{"formula": "tetragonal intermetallic Rh3Ga2Al", "sg": "P4/mmm, tetragonal", "xc": "r2SCAN", "average interband ε₂ between 800 and 2500 nm": 19}
{"formula": "hexagonal calcium hydroxybromide", "sg": "P6_3mc, hexagonal", "xc": "r2SCAN", "average electron effective mass [m_0]": 0.38}
{"formula": "TlOCN", "sg": "Ima2", "xc": "r2SCAN", "net magnetic moment μ [μ_B/atom]": 0.0}
{"formula": "monoclinic F2ORe", "sg": "C2/m, monoclinic", "case": "nanosheet, 1-layer-thick film", "xc": "v2-sregTM", "remark": "doubtful", "E_vac − E_F [eV]": 7.1}
{"formula": "cubic palladium silicide (Pd3Si)", "sg": "Pm-3m, cubic", "xc": "HSE06", "stiffness matrix element C44 [GPa]": 84.72, "ν_H": 0.339, "polycrystalline longitudinal elastic wave velocity v_l [km s⁻¹]": 5.302, "polycrystalline shear wave velocity [km s⁻¹]": 2.615, "Debye temperature from elastic wave velocities [K]": 361.8}
{"formula": "triclinic ClSSi", "sg": "P-1, triclinic", "xc": "r²SCAN+rVV10", "calculated energy gap [eV]": 2.7}
{"formula": "I4/mmm Tb2O2Te(101) on R-3m Al4C3(0001)", "xc": "r²SCAN+rVV10", "work of separation per unit area [J m-2]": 0.91, "shortest film–substrate distance [Å]": 1.94, "interface dipole [eV]": -0.95}
{"formula": "SiTe2", "sg": "P21/c", "xc": "r²SCAN+rVV10", "B_0 [GPa]": 15}
{"formula": "Ta3V5O20", "sg": "P1", "xc": "r²SCAN+U", "B_0 [GPa]": 56}
{"formula": "α-tellurium(IV) oxide", "case": "(101) surface plane, slab thickness = 12.2 Å", "xc": "LDA", "VBM depth below vacuum [eV]": 6.4}
{"formula": "monoclinic Ge3K2Te5", "sg": "C2/m, monoclinic", "xc": "r²SCAN+rVV10", "d_NN(Ge–Te) [Å]": 2.65, "d_NN(K–Te) [Å]": 3.49}
{"formula": "monoclinic arsenic monoselenide", "sg": "P2_1/c, monoclinic", "xc": "r²SCAN+rVV10", "net magnetic moment μ [μ_B/atom]": 0.0}
{"formula": "monoclinic intermetallic RhPd5Pt4", "sg": "C2/m, monoclinic", "xc": "r2SCAN", "stiffness matrix element C11 [GPa]": 339, "stiffness matrix element C12 [GPa]": 130, "stiffness matrix element C13 [GPa]": 178, "stiffness matrix element C22 [GPa]": 345, "stiffness matrix element C23 [GPa]": 177, "stiffness matrix element C33 [GPa]": 281}
{"formula": "hexagonal intermetallic MgRh3Ga2", "sg": "P6/mmm, hexagonal", "xc": "r2SCAN", "g(E_F) [per eV per atom]": 0.58}
{"formula": "tetragonal intermetallic Y4ZrCu", "sg": "P4/mmm, tetragonal", "xc": "r2SCAN", "volumetric mass density [g cm⁻³]": 5.146, "mean nearest-neighbor separation [Å]": 3.159, "lattice constant a [Å]": 3.451, "lattice parameter c [Å]": 13.83, "average first-shell bond length around the Y site [Å]": 3.395}
{"formula": "Mn3Fe2Ge3", "sg": "P63/mcm", "case": "double counting: fixed, kelvin: 600, wavelength: 532", "xc": "r²SCAN+DMFT at 600 K with a fixed double counting, paramagnetic, from the conductivity under 0.5 eV", "DMFT plasma frequency from the optical conductivity below 0.5 eV [eV]": 3.45}
{"formula": "orthorhombic C2H6Br3InSe", "sg": "Pnma, orthorhombic", "xc": "r²SCAN+rVV10", "average Bader charge of In [e]": 1.37, "average Bader charge of C [e]": -0.24, "average Bader charge of H [e]": 0.09, "average Bader charge of Se [e]": 0.24, "average Bader charge of Br [e]": -0.55}
{"formula": "tetragonal thallium gallium aluminum arsenide (TlGa2AlAs4)", "sg": "I-42m, tetragonal", "xc": "PBEsol", "stiffness matrix element C44 [GPa]": 45.55, "ν_H": 0.264, "polycrystalline longitudinal elastic wave velocity v_l [km s⁻¹]": 4.375, "polycrystalline shear wave velocity [km s⁻¹]": 2.476, "Debye temperature from elastic wave velocities [K]": 282.8}
{"formula": "ZrP2Se6", "sg": "P42/m", "xc": "r²SCAN+rVV10", "density of states effective mass for electrons [m_0]": 0.82, "conduction-band effective DOS at 300 K [cm^-3]": 1.9e+19, "gap to the next-higher conduction band [eV]": 0.28, "hole mass [m_0]": 0.64, "valence-band density-of-states effective mass [m_0]": 2.6, "300 K effective density of valence-band states N_V [cm^-3]": 1.1e+20}
{"formula": "tetragonal intermetallic V2Ir3In", "sg": "P4/mmm, tetragonal", "xc": "MACE-MPA-0 (machine-learned potential)", "volume [A^3/atom]": 15}
{"formula": "trigonal intermetallic VCr3MnSn", "sg": "P3m1, trigonal", "xc": "r2SCAN", "B_0 [GPa]": 95}
{"formula": "monoclinic K2Ni(CO3)2·4H2O", "sg": "P2_1/c, monoclinic", "xc": "r²SCAN+U+rVV10", "electron effective mass along a direction 7° from [100] [m_0]": 19}
{"formula": "tetragonal sodium magnesium indium selenide (NaMg2InSe4)", "sg": "I-42m, tetragonal", "case": "(100) surface plane, slab thickness = 12.5 Å", "xc": "r²SCAN+D3(BJ)", "VBM depth below vacuum [eV]": 5.8}
{"formula": "monoclinic CoGeNa2O4", "sg": "Pc, monoclinic", "xc": "r²SCAN+U", "m_h* (4° from c) [m_0]": 7.5, "b-axis hole effective mass [m_0]": 11, "m_h* (4° from a*) [m_0]": 29}
{"formula": "monoclinic AlC4N14NaOSi6", "sg": "P2_1, monoclinic", "xc": "PBE0", "volume [A^3/atom]": 13}
{"formula": "tetragonal CoGa2Ir2MgTi2", "sg": "P-4m2, tetragonal", "xc": "r2SCAN", "electric field gradient V_zz at Ga [×10²¹ V/m²]": 0.22, "absolute value of eQV_zz/h at the gallium nucleus [MHz]": 0.914, "highest zero-field quadrupole resonance frequency of the Ga nuclei [MHz]": 0.473}
{"formula": "orthorhombic intermetallic Y5ScZn4", "sg": "Pmmm, orthorhombic", "xc": "r2SCAN", "stiffness matrix element C44 [GPa]": 49.3, "stiffness matrix element C55 [GPa]": 49.0, "stiffness matrix element C66 [GPa]": 43.5}
{"formula": "rhombohedral BaC2O6Zn", "sg": "R-3, rhombohedral", "case": "electron carriers", "xc": "HSE06+SOC", "absolute Seebeck coefficient S(T = 300 K) at doping level N = 1e+18 cm⁻³ [μV K⁻¹]": -466, "absolute Seebeck coefficient S(T = 300 K) at doping level N = 1e+19 cm⁻³ [μV K⁻¹]": -271, "absolute Seebeck coefficient S(T = 300 K) at doping level N = 1e+20 cm⁻³ [μV K⁻¹]": -104, "absolute Seebeck coefficient S(T = 300 K) at doping level N = 1e+21 cm⁻³ [μV K⁻¹]": -27}
{"formula": "orthorhombic Ag2S2SeTe", "sg": "Cmc2_1, orthorhombic", "xc": "r²SCAN+rVV10", "distance to the convex hull [meV/atom]": 67, "cohesive energy (E_coh) [eV per atom]": 2.97, "volumetric mass density [g cm⁻³]": 5.19, "formation energy E_f calculated with spin–orbit coupling (SOC) [eV per atom]": -0.010}
{"formula": "trigonal lithium lead lanthanum chloride (LiPbLaCl6)", "sg": "P-31c, trigonal", "xc": "r²SCAN+rVV10", "volume [A^3/atom]": 28}
{"formula": "Na2AuAs", "sg": "Cmcm", "case": "(110) surface", "xc": "r²SCAN+rVV10", "surface formation energy [J m-2]": 0.5}
{"formula": "CsBaTaS4", "sg": "P21/m", "xc": "r²SCAN+rVV10", "stiffness matrix element C46 [GPa]": -2.4}